Calculated properties

Formula	Symmetry	Theory	Result
CaF2-type cobalt disilicide	-	PET-MAD-S 1.6 (machine-learned potential)	conventional cell volume (Z = 4) 149.7 Å³
BeCd$_{4}$Se$_{5}$	#82	PET-OMat-S+D3(BJ) (machine-learned potential)	conventional cell volume (20 atoms) 513.9 Å³
WMoRh$_{2}$	#139	LDA	unit-cell volume 112.6 Å³; number of formula units Z 2; volume per atom 14.08 Å³
Y$_{2}$ZrN$_{2}$S$_{2}$	#62	r²SCAN+rVV10	volume of the conventional unit cell (28 atoms) 522.8 Å³